Simulation summary

tetragonal Au4HfCa (P4/mmm, #123)
functional: r²SCAN
calculated band gap: 0.00 eV